First-principles data

## Nb4NiGe (P4/mcc, No. 124)
DFT-r2SCAN results
density: 8.52 g/cm³
energy above competing phases: 38 meV/atom
cohesive energy: 6.01 eV/atom
states at Fermi level: 0.89 per eV per atom

## CaLuPd2 (Fm-3m, No. 225)
DFT-r2SCAN results
density: 8.68 g/cm³
energy above competing phases: 52 meV/atom
cohesive energy: 4.44 eV/atom
states at Fermi level: 0.47 per eV per atom

## ZnSe (P6_3/mmc, No. 194)
DFT-r2SCAN results
density: 6.312 g/cm³
mean distance to the nearest neighbour: 2.668 Å
lattice constant a: 3.783 Å
lattice constant c: 6.129 Å
shortest distance from Zn to another atom: 2.668 Å
measured: ZnSe (F-43m): density 5.27 g/cm³ (300 K)

## Li2SiF6 (P321, No. 150)
r2SCAN+rVV10 results
density: 3.05 g/cm³
energy above competing phases: -89 meV/atom
cohesive energy: 4.91 eV/atom
measured: density 2.8 g/cm³ (hexagonal)

## Ag2MgO4 (P-1)
DFT-r2SCAN results
density: 5.73 g/cm³
energy above competing phases: 161 meV/atom
cohesive energy: 3.47 eV/atom

## Sr2ZnGe2OSe4S2 (P-42_1m, No. 113)
DFT-r2SCAN results
density: 4.28 g/cm³
energy above competing phases: 12 meV/atom
cohesive energy: 3.99 eV/atom

## AcSn4 (Cmmm)
DFT-r2SCAN results
density: 7.92 g/cm³
energy above competing phases: 93 meV/atom
cohesive energy: 3.62 eV/atom
states at Fermi level: 0.56 per eV per atom

## Ba2CrS3 (P4/nmm)
DFT-r2SCAN results
density: 4.26 g/cm³
energy above competing phases: 9 meV/atom
cohesive energy: 4.65 eV/atom
states at Fermi level: 0.06 per eV per atom

## BaCa3 (P6_3/mmc, No. 194)
DFT-r2SCAN results
density: 2.20 g/cm³
cohesive energy: 2.04 eV/atom

## CuMnVS4 (P-42c, No. 112)
DFT-r2SCAN results
density: 2.80 g/cm³
cohesive energy: 4.19 eV/atom

## CoNi2B2 (C2/m, No. 12)
DFT-r2SCAN results
density: 7.94 g/cm³
cohesive energy: 5.55 eV/atom

## α-CsHF2
DFT-PBEsol results
density: 3.975 g/cm³
mean distance to the nearest neighbour: 1.627 Å
lattice constant a: 6.111 Å
lattice constant c: 7.692 Å
mean distance from the Cs site to its 8 nearest neighbours: 3.065 Å
measured: density 3.86 g/cm³ (tetragonal, 298 K), a = 6.14, c = 7.84 Å (α, 313 K)

## Li2BeH4 (F-43m, No. 216)
DFT-r2SCAN results
density: 0.63 g/cm³
cohesive energy: 2.47 eV/atom

## KNaSe (Pnma, No. 62)
DFT-r2SCAN results
density: 2.79 g/cm³
energy above competing phases: -32 meV/atom
cohesive energy: 2.80 eV/atom

## NaHgF3 (R3c, No. 161)
DFT-r2SCAN results
density: 6.34 g/cm³
energy above competing phases: 14 meV/atom
cohesive energy: 2.97 eV/atom

## CsMnP (P4/nmm, No. 129)
DFT-PBE results
density: 3.55 g/cm³
energy above competing phases: -20 meV/atom
cohesive energy: 3.13 eV/atom
states at Fermi level: 0.58 per eV per atom